Compound; Symmetry; Theory; Result
Zr2AgN; Cmcm, no. 63; r2SCAN; "free-carrier plasma frequency 3.07 eV; rms Fermi velocity ⟨v_F²⟩^(1/2) 3.97 ×10⁵ m/s; ρ_0 × λ 22.2 ×10⁻¹⁶ Ω m²; lowest free-carrier plasma energy 2.42 eV; Drude plasma energy (maximum over directions) 3.39 eV; figure of merit ρλ along the optimal transport axis 17.7 ×10⁻¹⁶ Ω m²"
Pb3IrO7; Cmcm, no. 63; r2SCAN; volume 14 Å³ per atom